- K3AgO2 [No. 72], temperature: 300: r2SCAN relative weight of four-phonon processes in the scattering of heat-conducting phonons at 300 K (r2SCAN Boltzmann transport) 13 %, Λ50 at 300 K (phonon BTE, r2SCAN) 6.8 nm